Computed values

crystal & symmetry & case & functional & remark & zero-phonon line for electron capture in charge state +1 [eV] & reorganization energy for electron capture by the q = +1 defect [eV] & average vibrational quantum for electron capture by a centre of charge +1 [meV] & lower-bound Huang-Rhys factor for capture of an electron by the defect with charge +1 & classical barrier for nonradiative electron capture in the +1 charge state [eV] & luminescence band maximum for radiative capture of an electron by the defect with charge +1 [eV] \\
\hline
AsBBa3O3 & No. 194 & oxygen vacancy (VO) & r2SCAN with HSE06 band edges & further charges may be stable & 1.46 & 0.74 & 69 & 10.7 & 0.17 & 0.72 \\